{"formula": "Sr2Ag4GeSb3", "sg": "P-4m2, tetragonal", "xc": "r2SCAN+rVV10", "interband ε_2 averaged over 800–2500 nm": 27}
{"formula": "ZrAuAl2", "sg": "P4/mmm, tetragonal", "case": "neutral Al-on-Au antisite defect, 32-atom supercell, referenced to the pure elements", "xc": "r2SCAN+D3(BJ)+SOC", "ΔE_f [eV]": -0.03}
{"formula": "CaNiGe2", "sg": "Immm, orthorhombic", "xc": "r2SCAN meta-GGA", "width of the hyperbolic region [eV]": 0.00, "interband ε_2 averaged over 800–2500 nm": 33}
{"formula": "AgCuS", "sg": "Cmcm", "case": "Cu vacancy", "xc": "HSE06 hybrid DFT", "ε(0/-1) − E_v [eV]": 0.04, "E_c − ε(0/-1) [eV]": 0.98}
{"formula": "BaPbGeO4", "sg": "P2_12_12_1, orthorhombic", "xc": "r2SCAN meta-GGA", "⟨V_Bader⟩(Ba) [Å³]": 23.7, "⟨V_Bader⟩(Pb) [Å³]": 26.2, "⟨V_Bader⟩(Ge) [Å³]": 8.1, "⟨V_Bader⟩(O) [Å³]": 16.1}
{"formula": "Sr2Cu3O4Cl2", "sg": "I4/mmm, tetragonal", "xc": "r2SCAN+U", "heat of formation [eV per atom]": -1.81}
{"formula": "Sc8CS4", "sg": "R-3m, rhombohedral", "case": "neutral interstitial Ar, 26-atom host supercell", "xc": "r2SCAN meta-GGA", "density of electronic states g(E) within roughly 0.4 eV on either side of the Fermi level [states/eV per atom]": 0.523}
{"formula": "Cs2Pd(SO4)2", "sg": "P-1", "xc": "r2SCAN meta-GGA", "electron effective mass [m0]": 9.40}